Calculated properties

[rSCAN] MgZr2N (R3m): calculated band-gap energy = 0.00 eV
[r2SCAN] TaV₅C₃ (tantalum vanadium carbide) (#12), (310) facet: work function Φ = 3.62 eV
[r2SCAN] willemite (O₄SiZn₂), (21-31) facet, Zn-terminated, with Zn and 3 O beneath, from the bulk band edges: surface electron affinity χ = 4.09 eV
[PBEsol] K₄Li₄SSeTe₂ (#107): formation energy from the elements = -1.14 eV atom⁻¹